First-principles data

- CuSnSb (space group P3m1): r²SCAN-L density of states within about 0.2 eV of the Fermi level 0.394 states/eV per atom, mean Fermi velocity 8.711 10⁵ m/s
- O3-NaRhO₂: r²SCAN with spin–orbit coupling (remark: The undoped crystal's own electrons and holes change the coefficient by 10 μV/K or more up to 10¹⁸ per cm³ at 900 K, and the second set's often at heavier doping and lower temperature too. Those values hang on the gap, and on giving electrons and holes the same relaxation time. r2SCAN usually makes a gap too narrow. HSE06 gives these bands a gap of 3.22 eV; The holes are so heavy that they may hop rather than move in bands, which the calculation assumes) undoped Seebeck coefficient (900 K) -745 μV/K
- (100) Cs₃AuGe₄ surface (space group Pmmn), 10.7 Å film: SevenNet-0 (machine-learned potential) surface energy 0.1 J/m²
- LaRhCuP₂ (space group I4̄m2): DFT (r2SCAN) interband ε2 (0.5 eV) 5.6, interband ε2 (0.75 eV) 27, interband ε2 (1 eV) 38, interband ε2 (1.25 eV) 25, interband ε2 (1.5 eV) 26, interband ε2 (2 eV) 16
- Zr₅CN₄ (space group R3̄m): DFT (r2SCAN) volume 12 Å³ per atom
- Sr₂PdZn₃Ge₄ (space group P4̄m2): DFT (r2SCAN) (remark: metallic, and in good metals electrons carry most of the heat) bulk over shear modulus 2.24, longitudinal sound speed 4.19 km/s, transverse sound speed 2.22 km/s, mean sound speed 2.48 km/s, Debye temperature 271 K, minimum lattice thermal conductivity 0.65 W/(m K)
- Bi(011̄2)/1L PtS₂ junction: r²SCAN+rVV10 unrelaxed work of separation 0.380 J/m², spacing 3.31 Å, work function of the contact 4.20 eV
- V₆Cr₅Ga (space group Immm): DFT (r2SCAN) energy of formation 0.0 eV per atom
- C₃BiH₉ (space group P1̄): r²SCAN+rVV10 shear modulus 3.5 GPa, Young's modulus 9.3 GPa, Poisson ratio 0.31, density 3.13 g/cm³, hydrostatic bulk modulus 8.2 GPa, universal anisotropy index 3.6
- Ca2H3B5O11 (space group C2): DFT (r2SCAN) nearest neighbours (H–O) 0.97 Å, nearest neighbours (B–O) 1.36 Å, nearest neighbours (Ca–O) 2.45 Å
- ordered Ga₀.₂₅In₀.₇₅As (space group P3̄m1): DFT (PBEsol) density 6.787 g/cm³, mean distance to the nearest neighbour 2.774 Å, lattice constant a 3.881 Å, lattice constant c 13.39 Å, mean distance from the In site to its 6 nearest neighbours 2.834 Å
- Al₂O₃ (space group Pbcn), oxygen vacancy defect, site 4c at 0 0.95 0.25: hybrid DFT (HSE06) (remark: further charges may be stable) transition level above valence band (+2/+1) 4.12 eV, transition level below conduction band (+2/+1) 3.37 eV, transition level above valence band (+1/0) 4.26 eV, transition level below conduction band (+1/0) 3.23 eV
- Hf4V2Ge5 (space group Ibam): DFT (r2SCAN) density of states within about 0.4 eV of the Fermi level 0.481 states/eV per atom
- InSnSe₃ (space group P3̄1m): r²SCAN+rVV10 hole mass (in the ab plane) 2.5 m_e, hole mass (along c) 0.48 m_e
- MnPt₃Te₈ (space group R3̄m): r²SCAN+rVV10 sizes of spin moments (with spin-orbit coupling, Mn) 3.71 μB, net spin moment (with spin-orbit coupling) 3.37 μB per formula unit
- La₂FePdSi₄ (space group Amm2): DFT (r2SCAN) states at the Fermi level per eV per atom of its element (La 5d) 0.68, states at the Fermi level per eV per atom of its element (La 4f) 0.089, states at the Fermi level per eV per atom of its element (Fe 3d) 1.43, states at the Fermi level per eV per atom of its element (Pd 4d) 0.23, states at the Fermi level per eV per atom of its element (Si 3p) 0.24
- Ac₂Ni₂In (space group Cmmm): DFT (r2SCAN) states at the Fermi level per eV per atom of its element (Ac 6d) 0.57, states at the Fermi level per eV per atom of its element (Ac 5f) 0.12, states at the Fermi level per eV per atom of its element (Ni 3d) 0.46, states at the Fermi level per eV per atom of its element (In 5s) 0.037, states at the Fermi level per eV per atom of its element (In 5p) 0.53
- Cs₄(O₂)F₃ (space group C2/c): r²SCAN+rVV10 electron mass (at 8° from the normal to the bc plane) 9.9 m_e
- VIrAl2 (space group P4/mmm): DFT (r2SCAN) mean Bader charge (V) 0.12 e, mean Bader charge (Ir) -2.81 e, mean Bader charge (Al) 1.35 e
- C₆H₆ClN₃ (space group P2₁/c): r²SCAN+rVV10 energy above hull 217 meV/atom, cohesive energy 4.87 eV/atom, density 1.54 g/cm³
- Sb₄S₄I₃Cl (space group Cm): r²SCAN+D3(BJ) density 4.721 g/cm³, mean distance to the nearest neighbour 2.781 Å, lattice constant a 26.23 Å, lattice constant b 4.008 Å, lattice constant c 6.928 Å, β of the conventional cell 94.92 °
- Mo2O2(PO4)(P2O7) (space group C2/c): r²SCAN+U volume 16 Å³ per atom
- LaNiBi (space group F-43m): DFT (r2SCAN) (remark: signs depend on the cell's orientation) ions' part of the Pockels coefficient (r41) -0.82 pm/V
- Fe₅Ge (space group Cmmm): WC net moment 1.8 μB per atom